Calculated properties

Within r2SCAN+D3(BJ), Ga₃In₃S₃Te₂Se in P31m (remark: doubtful) is found to have a mh* (harmonic average over directions) of 1.039 m₀.
Within r2SCAN+rVV10 with HSE06 band edges, the KSmS₂(101̄4) [R3̄m]/CaHBr(001) [P4/nmm] interface (remark: 4f levels left out) is found to have a valence band offset Ev(KSmS₂) − Ev(CaHBr) of 1.98 eV and a conduction band offset Ec(KSmS₂) − Ec(CaHBr) of -0.0804 eV.